Q: What does r2SCAN+rVV10 give for KBaUS4 (I4mm)?
A: The unit-cell volume is 420.3 Å³ and the number of atoms in the cell is 14.

Task: estimate the r2SCAN+rVV10 result for LaNiO3 (R-3c).
Answer: cell volume V (hexagonal axes) 334.2 Å³ and number of atoms in the cell 30

Q: What does PBE give for ErNi4Al8 (I4/mmm)?
A: The conventional cell volume is 373.4 Å³, the number of atoms in the cell is 26 and the volume per atom is 14.36 Å³.

Task: estimate the PET-OMat-S (machine-learned potential) result for TiNb2CN2 (P-3m1).
Answer: unit cell volume (Z = 1) 64.39 Å³

Task: estimate the PET-MAD-S 1.6+D3(BJ) (machine-learned potential) result for platinum(IV) sulfide (P-3m1) (remark: doubtful: it relaxed to a cell whose proportions differ from the given one's by over 8%).
Answer: unit-cell volume 55.57 Å³ and number of formula units Z 1

Task: estimate the r²SCAN result for Ba4InTaO8 (Cmmm).
Answer: volume of the unit cell 463.7 Å³ and number of atoms in the cell 28

Task: estimate the r²SCAN result for SiGe (Pmm2).
Answer: unit cell volume 170.8 Å³ and number of formula units Z 4

Task: estimate the r²SCAN result for Fe2CoPt (P4/mmm).
Answer: volume of the unit cell 50.76 Å³, number of formula units Z 1 and volume per atom 12.69 Å³

Q: What does r²SCAN give for MgAg2Al2 (C2/m)?
A: The cell volume V is 174.3 Å³, the number of formula units Z is 2 and the volume per atom is 17.43 Å³.

Q: What does rev-vdW-DF2 give for Hf2ZrTiS2Se6 (Cm)?
A: The cell volume (24 atoms) is 562.9 Å³.

Task: estimate the r²SCAN result for Li2PuO4 (Pnma).
Answer: unit cell volume 317.8 Å³, number of formula units Z 4 and volume per atom 11.35 Å³

Q: What does PBE give for spinel zinc gallate (Fd-3m)?
A: The volume of the conventional unit cell is 603.0 Å³ and the number of atoms in the cell is 56.

Task: estimate the r²SCAN result for Fe2CoAlC (P4/mmm) (remark: doubtful).
Answer: cell volume V (Z = 1) 53.93 Å³

Q: What does r²SCAN give for In5AlGa2PAs7 (Pm)?
A: The cell volume is 414.5 Å³, the number of formula units Z is 1 and the volume per atom is 25.91 Å³.

Q: What does rSCAN give for Hf2TiSiC4 (P3m1)?
A: The unit cell volume (Z = 1) is 110.0 Å³.

Task: estimate the PBEsol result for SnGeTa2O6 (C2).
Answer: cell volume V 322.4 Å³ and number of formula units Z 2

Q: What does r²SCAN give for Ca2La2Ru (P4/mmm)?
A: The volume of the conventional unit cell is 178.7 Å³, the number of atoms in the cell is 5 and the volume per atom is 35.74 Å³.

Task: estimate the r²SCAN result for Lu3N2 (R-3m).
Answer: unit-cell volume (hexagonal axes, Z = 3) 248.0 Å³

Task: estimate the r²SCAN result for Ni3IrSe8 (R-3).
Answer: volume of the unit cell (hexagonal axes) 650.9 Å³ and number of atoms in the cell 36

Task: estimate the HISS result for NaAgMgSiTe4 (I-4).
Answer: volume of the unit cell 523.5 Å³, number of formula units Z 2 and volume per atom 32.72 Å³

Task: estimate the PBEsol result for D022 titanium trialuminide.
Answer: volume of the unit cell (8 atoms) 124.3 Å³ and volume per atom 15.54 Å³

Q: What does r²SCAN give for In3CrO6 (Ia-3)?
A: The conventional cell volume is 981.6 Å³ and the number of atoms in the cell is 80.

Q: What does MACE-MPA-0 (machine-learned potential) give for Tl2CdSiS4 (I-42m)?
A: The cell volume V (16 atoms) is 417.3 Å³ and the volume per atom is 26.08 Å³.

Q: What does r²SCAN give for WMoCr (P3m1)?
A: The volume of the unit cell is 86.20 Å³, the number of atoms in the cell is 6 and the volume per atom is 14.37 Å³.